Computed values

r2SCAN+SOC gives Bi3Y4Sb [Cmmm, #65] a unit cell volume (Z = 2) of 495.9 Å³ and a volume per atom of 31.00 Å³.
PET-MAD-S 1.6 (machine-learned potential) predicts that SiGe [P-6m2, #187] has a conventional cell volume of 85.54 Å³ and a number of formula units Z of 2.
r2SCAN+D3(BJ) gives TiZrP2Cl2 [Pm, #6] a unit cell volume (6 atoms) of 132.5 Å³.
r2SCAN+rVV10 gives Bi2Pd [I4/mmm] a unit-cell volume of 147.5 Å³ and a number of formula units Z of 2.